First-principles data

- Nb2VSe8S (space group P21/m, #11), double counting: fixed, bands: pbesol, kelvin: 600: PBEsol+DMFT at 600 K with a fixed double counting magnetic ions' share of the states at the poorer edge of the gap by DMFT, taken as 0 if there is no gap or a wide band sets it 0.00 %